DFT results

Q: What does DFT (r2SCAN) give for NiRh4Zn2Sn [#123]?
A: The bandwidth of hyperbolic dispersion is 0.00 eV and the average imaginary part of the interband relative permittivity (800–2500 nm) is 36.